Simulation summary

- rhombohedral La3O3S (R-3, No. 148): r2SCAN average volume per atom 21 Å³ per atom